According to rVV10, diamond (carbon) has a volume of the conventional unit cell of 46.05 Å³ and a number of atoms in the cell of 8. At the PET-OMat-S (machine-learned potential) level, C6Nb2Si3W (P3m1) shows a volume of the conventional unit cell (Z = 1) of 146.2 Å³. At the MS2 level, NbNi3 (Pmmn) shows a volume of the conventional unit cell (8 atoms) of 95.44 Å³. According to r2SCAN+rVV10, Bi3Pd5Sc2 (P3m1) has a volume of the conventional unit cell of 1644 Å³ and a number of atoms in the cell of 80.